Calculated properties

Calculations on Cl on O's site next to Ge on Zr's site in monoclinic ZrO2 (P21/c) with HSE yield a metastable transition level ε(4+/3+) measured down from the CBM of 5.13 eV, a metastable transition level ε(3+/2+) measured from the VBM of 0.40 eV, a metastable transition level ε(3+/2+) measured down from the CBM of 4.81 eV, a metastable transition level ε(2+/+) measured from the VBM of 0.38 eV and a metastable transition level ε(2+/+) measured down from the CBM of 4.83 eV.